DFT results

When the (100) surface of Cs₂PdS₂ (Cmc2₁) (7.4 Å thick layer) is calculated with DFT-PBEsol, the E_surf is 0.54 J/m^2.
We ran DFT-PBEsol on the (010) surface of P2O5 (C2/c) and found that its E_surf is 0.63 J/m^2.
When GeNO₂Sc (Imma) is calculated with DFT (LDA), the theoretical band gap is 1.08 eV.
When the (102̄) surface of ClI₅Zn₂ (C2/c) is calculated with DFT (r2SCAN), the E_surf is 0.14 J/m^2.
We ran r²SCAN+rVV10 on C₁₆H₂₆O₂S₂ (P1̄) and found that its S NQCC (absolute value) is 29.6 MHz and its highest S NQR frequency is 15.0 MHz.
When LaCuOS (P4/nmm) (at 5 GPa) is calculated with DFT-PBEsol, the ε(0) is 18.4.
When Cs2KAuO2 (P42/mnm) is calculated with r²SCAN+rVV10, the energy above the ground-state hull is 39 meV per atom, the cohesive energy is 3.15 eV/atom, the theoretical density is 5.63 g cm⁻³ and the energy of formation including the spin-orbit interaction is -1.149 eV/atom.
We ran DFT (r2SCAN) on PtScZn₄ (P6/mmm) and found that its N_3d(EF) of Sc in states/(eV·Sc atom) is 1.17, its N_5d(EF) of Pt in states/(eV·Pt atom) is 0.22 and its N_3d(EF) of Zn in states/(eV·Zn atom) is 0.012.